Simulation summary

According to PET-MAD-S 1.6 (machine-learned potential), ordered CsLiTe0.75S0.25 in I4mm, #107 has a G_VRH of 10.42 GPa, a polycrystalline Young's modulus (Hill) of 25.59 GPa, an elastic modulus C11 of 38.84 GPa, an elastic modulus C12 of 0.18 GPa, an elastic modulus C13 of 9.54 GPa and an elastic modulus C33 of 25.33 GPa.
According to DFT (r2SCAN), NaPdPS4 in I4/mcm has an ε_inf of 5.18, an ionic dielectric constant ε_ion of 2.88, an index of refraction (n) of 2.28, a birefringence of 0.841, an optical reflectivity at photon energies below Eg of 0.152 and an αel of 23.2 Å³ per formula unit.
At the r²SCAN with HSE06 band edges level, V on Cu's site in CuSi2P3 in Cc (in the growth that favours it most) shows a defect formation energy ΔHD,q (q = +2, EF = EV) of 1.16 eV, a defect formation energy ΔHD,q (q = +1, EF = EV) of 1.24 eV, a defect formation energy ΔHD,q (q = 0, EF = EV) of 2.01 eV and a defect formation energy ΔHD,q (q = -1, EF = EV) of 3.28 eV.
According to DFT (r2SCAN), wurtzite BeTe in P63mc (at 2 GPa) has a theoretical electronic band gap of 2.52 eV. In the lab, BeTe (F-43m) at ambient pressure shows a band gap of 2.8 eV (indirect).
At the BEEF-vdW level, Pt substituting for Au (5-fold site) in La2IrAu3Ga4 in C222 (1 in 9) shows a N(E) within ~0.4 eV of EF of 0.586 states/eV per atom.
At the r²SCAN+U level, the (001) surface of FeNbO4 in C2/m shows a surface IP of 6.73 eV.
According to DFT (r2SCAN), Ba2SrUO6 in Fm-3m, #225 has a mean atoms-in-molecules (AIM) charge on Ba of 1.62 e, a mean atoms-in-molecules (AIM) charge on Sr of 1.58 e, a mean atoms-in-molecules (AIM) charge on U of 2.93 e and a mean atoms-in-molecules (AIM) charge on O of -1.29 e.
According to DFT (r2SCAN), Fe2NiRh9 in P4/mmm, #123 has a Fe 3d orbital occupancy per atom of 6.4, a normalized first moment of the occupied Fe 3d projected density of states about EF of -3.61 eV, a Ni 3d orbital occupancy per atom of 8.7, a normalized first moment of the occupied Ni 3d projected density of states about EF of -2.22 eV, a Rh 4d orbital occupancy per atom of 8.2 and a normalized first moment of the occupied Rh 4d projected density of states about EF of -2.90 eV.
According to DFT (PBEsol), silicon substituting for antimony (next to 4 Sb and 6 Zr) in Zr3Sb4 in I4/mmm, #139 (5% Si) has a N(E) within ~0.4 eV of EF of 0.525 states/eV per atom.
At the DFT (r2SCAN) level, BaMgAu in P4/nmm shows a frequency of the lowest Γ-point optical mode (negative values denote imaginary frequencies) of 46.75 cm-1.
At the SevenNet-l3i5 (machine-learned potential) level, Y2ScRh3Ni3In3 in Imm2, #44 shows a Debye temperature (elastic) of 234.7 K.
At the r²SCAN+rVV10 level, C16H18N2O in P-1, #2 shows a nearest-neighbour bond length d(H–N) of 1.03 Å, a nearest-neighbour bond length d(C–H) of 1.08 Å, a nearest-neighbour bond length d(C–O) of 1.24 Å, a nearest-neighbour bond length d(C–N) of 1.34 Å and a distance between nearest carbon atoms of 1.37 Å.